First-principles data

Calculations on a neutral O vacancy (Vac_O) in O5SiV2 (#70) (32h position, fractional coordinates 0.0, 0.0, 0.3, under oxygen-rich conditions) with r2SCAN+U yield a net moment change of 0.0 Bohr magnetons.
Calculations on a (10-11) film of Fe3Ga2 (about 8 Å thick, with ruthenium in place of the outermost iron) with HSE06 yield a calculated E_g of 0.00 eV.
Calculations on monolayer PtS2 stacked on monolayer MoSSe with r2SCAN+rVV10 yield a binding energy per unit area of 16.3 meV/Å², an interlayer distance of 3.43 angstrom and an interface dipole (ID) of 0.0982 eV.
With r²SCAN, we obtain for Ba2Mg4InSn3 (P-4m2) a V/N of 29.2 Å3/atom.